DFT results

orthorhombic ordered Zr0.5Ti0.5O2 in Cmmm | PET-MAD-S 1.6+D3(BJ) (machine-learned potential) | cell volume 138.4 Å³ | number of atoms in the cell 12 | volume per atom 11.53 Å³
tetragonal LaCo2Ga2 in I4/mmm | MACE-MPA-0 (machine-learned potential) | cell volume 177.5 Å³ | number of atoms in the cell 10
rhombohedral Co4AlGe3 in R3 | r2SCAN meta-GGA | cell volume (hexagonal axes) 291.4 Å³ | number of formula units Z 3
ferroelectric orthorhombic hafnia | rVV10 | cell volume (Z = 4) 136.9 Å³